Calculated properties

According to r2SCAN+U, Cs2MnF6 [Fm-3m] has a μ_0M_s of 0.20 T.
At the r2SCAN+rVV10 level, C15H14Cl2CuN6O2 [P-1] shows a μ_0M_s of 0.028 T.
According to r2SCAN+rVV10, AgCaCl6Pu [P-31c] has a μ_0M_s of 0.24 T.
According to r2SCAN, Cu2PtRh [R-3m] has a μ_0M_s of 0.11 T and a spin polarization of the density of states at the Fermi level of -47 %.